1. cubic Nb(110)/tetragonal LuVO4(110) stack: r²SCAN+rVV10 minimum atom–atom distance between film and substrate 2.02 Å, interfacial dipole -0.28 eV
2. cubic LaH2(111)/trigonal Mg4Nb2O9(0001) stack: r²SCAN+rVV10 minimum atom–atom distance between film and substrate 2.23 Å, interfacial dipole -1.08 eV
3. P-3m1 Co2AlSi2(0001) on I41/amd HfSiO4(100): r²SCAN+rVV10 minimum atom–atom distance between film and substrate 1.78 Å, interfacial dipole 0.96 eV
4. trigonal SiO2(10-10)/monoclinic ScAl3N4(010) [wurtzite (11-20)] stack: r²SCAN+rVV10 minimum atom–atom distance between film and substrate 1.70 Å